DFT results

According to DFT-r2SCAN, Mo3Ta4Ti4 (#12) has an elastic constant (C44) of 78.2 GPa, an elastic constant (C55) of 78.1 GPa, an elastic constant (C66) of 48.2 GPa, an elastic constant (C15) of -2.2 GPa, an elastic constant (C25) of 2.0 GPa and an elastic constant (C35) of 2.2 GPa.

According to r2SCAN+rVV10, TaSnO4 (#15) has a volume of 12.5 Å³ per atom.